Calculations on Ca2PdF6 (Cmce) with r²SCAN yield a Bader volume averaged over Ca sites of 11.4 Å^3, a Bader volume averaged over Pd sites of 16.5 Å^3 and a Bader volume averaged over F sites of 13.6 Å^3.